Calculated properties

* trigonal Cr2UO6 [P-31m, no. 162]: r2SCAN+U magnetic moment 0.00 μB/formula unit
* monoclinic P2Te2O9 [Cc, no. 9]: r²SCAN magnetic moment 0.00 μB/formula unit
* cubic Co2FeAl [Fm-3m, no. 225]: WC magnetic moment 4.95 μB/formula unit
* tetragonal Ni2O(SeO4) [I4_1/amd, no. 141]: r2SCAN+U magnetic moment 0.00 μB/formula unit
* monoclinic LaCuSe2 [P2_1/c, no. 14]: r2SCAN+D4 magnetic moment 0.00 μB/formula unit
* monoclinic LuAM [P2_1/c, no. 14]: r2SCAN0 magnetic moment 0.00 μB/formula unit
* orthorhombic HfMo2O6 [Pbcn, no. 60]: r²SCAN magnetic moment 0.00 μB/formula unit
* tetrarooseveltite (bismuth(III) arsenate): HSE magnetic moment 0.00 μB/formula unit